Rh4Ir5 (space group Immm, orthorhombic), iridium-193 Mössbauer spectra by r²SCAN -> mean IS (vs. metallic Ir) 0.33 mm/s